Computed values

We ran DFT-LDA on Ca₃Cd₂Sb₄ [C2/m] and found that its mean atomic volume is 26.5 A^3/atom. We ran r2SCAN shifted to the HSE06 gap on SrCrNpO6 [P-31c] and found that its index of refraction at 589 nm for light polarized perpendicular to the c-axis is 2.31 and its refractive index along the c axis at 589 nm is 2.02. We ran r2SCAN shifted to the HSE06 gap on CuZnW2O8 [P1] and found that its index of refraction at 589 nm for light polarized 26° from the c-axis is 2.10, its n(589 nm) at 32° from the b axis is 2.26 and its index of refraction at 29° to the a-axis for a wavelength of 589 nm is 2.30. We ran r2SCAN with spin–orbit coupling on Sr₄PtTi₃O₁₂ [P4/m] (remark: The undoped crystal's own electrons and holes change the coefficient by 10 μV/K or more up to 10¹⁸ per cm³ at 900 K, and the second set's often at heavier doping and lower temperature too. Those values hang on the gap, and on giving electrons and holes the same relaxation time. r2SCAN usually makes a gap too narrow. HSE06 gives these bands a gap of 2.66 eV) and found that its thermoelectric power of the undoped crystal at 900 K is -699 μV K⁻¹. When Li₃SnTe [P4/nmm] is calculated with GGA-PBEsol, the mean atomic volume is 21.5 A^3/atom. When C4H8N2O4 [C2/m] (+2.4% shear strain between [100] and [010]) is calculated with r2SCAN+D3(BJ) (remark: doubtful), the electron band mass is 1.81 mₑ. We ran r²SCAN on SbAsP6 [R3] and found that its lowest Γ-point phonon frequency excluding acoustic modes (imaginary reported as negative) is 73.78 cm⁻¹. When PdSn3 on InGaAs2(001) is calculated with r2SCAN with HSE06 band edges (remark: this method failed its lab check), the electron Schottky barrier is 0.10 eV and the hole Schottky barrier is 0.42 eV.